Simulation summary

Crystal, Space group, Case, Method, Remark, Result
Sr4Hf3O10, No. 139, holes, r2SCAN + SOC, -, absolute Seebeck coefficient S(T = 600 K) at doping level N = 1e+18 cm⁻³ 784 uV/K; absolute Seebeck coefficient S(T = 600 K) at doping level N = 1e+19 cm⁻³ 586 uV/K; absolute Seebeck coefficient S(T = 600 K) at doping level N = 1e+20 cm⁻³ 390 uV/K; absolute Seebeck coefficient S(T = 600 K) at doping level N = 1e+21 cm⁻³ 207 uV/K
Ba2MgP2, Cmc21, electrons, HSE06 + SOC, -, absolute Seebeck coefficient S(T = 600 K) at doping level N = 1e+18 cm⁻³ -506 uV/K; absolute Seebeck coefficient S(T = 600 K) at doping level N = 1e+19 cm⁻³ -311 uV/K; absolute Seebeck coefficient S(T = 600 K) at doping level N = 1e+20 cm⁻³ -138 uV/K; absolute Seebeck coefficient S(T = 600 K) at doping level N = 1e+21 cm⁻³ -67 uV/K
Bi4Te3S3, No. 160, holes, HSE06 + SOC, -, absolute Seebeck coefficient S(T = 600 K) at doping level N = 1e+20 cm⁻³ 109 uV/K; absolute Seebeck coefficient S(T = 600 K) at doping level N = 1e+21 cm⁻³ 89 uV/K
CuInZrS3, No. 63, negative charge carriers (e⁻), r2SCAN + SOC, "The undoped crystal's own electrons and holes change the coefficient by 10 μV/K or more up to 10¹⁸ per cm³ at 600 K and up to 10¹⁹ at 900 K, and the second set's often at heavier doping and lower temperature too. Those values hang on the gap, and on giving electrons and holes the same relaxation time. r2SCAN usually makes a gap too narrow. HSE06 gives these bands a gap of 1.14 eV", absolute Seebeck coefficient S(T = 600 K) at doping level N = 1e+18 cm⁻³ -635 uV/K; absolute Seebeck coefficient S(T = 600 K) at doping level N = 1e+19 cm⁻³ -472 uV/K; absolute Seebeck coefficient S(T = 600 K) at doping level N = 1e+20 cm⁻³ -278 uV/K; absolute Seebeck coefficient S(T = 600 K) at doping level N = 1e+21 cm⁻³ -97 uV/K
Ca2(C2O4)Cl2·2H2O, No. 12, negative charge carriers (e⁻), HSE06 + SOC, -, absolute Seebeck coefficient S(T = 600 K) at doping level N = 1e+18 cm⁻³ -746 uV/K; absolute Seebeck coefficient S(T = 600 K) at doping level N = 1e+19 cm⁻³ -547 uV/K; absolute Seebeck coefficient S(T = 600 K) at doping level N = 1e+20 cm⁻³ -349 uV/K; absolute Seebeck coefficient S(T = 600 K) at doping level N = 1e+21 cm⁻³ -151 uV/K
SrSi6N8, Imm2, electrons, HSE06 + SOC, -, absolute Seebeck coefficient S(T = 600 K) at doping level N = 1e+18 cm⁻³ -639 uV/K; absolute Seebeck coefficient S(T = 600 K) at doping level N = 1e+19 cm⁻³ -441 uV/K; absolute Seebeck coefficient S(T = 600 K) at doping level N = 1e+20 cm⁻³ -245 uV/K; absolute Seebeck coefficient S(T = 600 K) at doping level N = 1e+21 cm⁻³ -78 uV/K
LiNb3O8, No. 14, holes, HSE06 + SOC, -, absolute Seebeck coefficient S(T = 600 K) at doping level N = 1e+18 cm⁻³ 765 uV/K; absolute Seebeck coefficient S(T = 600 K) at doping level N = 1e+19 cm⁻³ 566 uV/K; absolute Seebeck coefficient S(T = 600 K) at doping level N = 1e+20 cm⁻³ 369 uV/K; absolute Seebeck coefficient S(T = 600 K) at doping level N = 1e+21 cm⁻³ 177 uV/K
CuNb13O33, No. 12, holes, HSE06 + SOC, "The holes are so heavy that they may hop rather than move in bands, which the calculation assumes", absolute Seebeck coefficient S(T = 600 K) at doping level N = 1e+18 cm⁻³ 656 uV/K; absolute Seebeck coefficient S(T = 600 K) at doping level N = 1e+19 cm⁻³ 457 uV/K; absolute Seebeck coefficient S(T = 600 K) at doping level N = 1e+20 cm⁻³ 256 uV/K; absolute Seebeck coefficient S(T = 600 K) at doping level N = 1e+21 cm⁻³ 33 uV/K